Calculated properties

Compound & Space group & Case & Method & Energy of the defect's acceptor level (E_VBM = 0) [eV] & Deepest defect level measured from the nearest band edge [eV] \\
\hline
Ba3S5Si & No. 62 & aluminum substituting for silicon (Al_Si) & r2SCAN+rVV10, against HSE06's band edges & 0.79 & 0.79 \\